LDA run on Ca2NiAuN (space group P4/mmm, tetragonal) finished: conventional cell volume (Z = 1) = 84.24 Å³